Computed values

orthorhombic Co1 La2 Si3 [No. 69] by DFT-r2SCAN (remark: metallic, and in good metals electrons carry most of the heat) => Pugh ratio (K/G) 1.41, speed of sound (longitudinal) 5.64 km/s, v_t 3.41 km/s, average elastic wave velocity v_m 3.77 km/s, Debye temperature θ_D 405 K, minimum lattice thermal conductivity 0.90 W/(m K)
FeNiSi2 [Cm] by DFT-r2SCAN (remark: metallic, and in good metals electrons carry most of the heat) => Pugh ratio (K/G) 1.82, speed of sound (longitudinal) 7.43 km/s, v_t 4.19 km/s, average elastic wave velocity v_m 4.66 km/s, Debye temperature θ_D 626 K, minimum lattice thermal conductivity 1.8 W/(m K)
tetragonal Al8 Cr4 Yb1 [No. 139] by DFT-r2SCAN (remark: metallic, and in good metals electrons carry most of the heat) => Pugh ratio (K/G) 1.11, speed of sound (longitudinal) 6.50 km/s, v_t 4.15 km/s, average elastic wave velocity v_m 4.56 km/s, Debye temperature θ_D 536 K, minimum lattice thermal conductivity 1.3 W/(m K)
monoclinic Ga2 Se2 Te2 Zn1 [No. 5] by r2SCAN+rVV10 => Pugh ratio (K/G) 1.69, speed of sound (longitudinal) 3.72 km/s, v_t 2.14 km/s, average elastic wave velocity v_m 2.38 km/s, Debye temperature θ_D 236 K, minimum lattice thermal conductivity 0.49 W/(m K)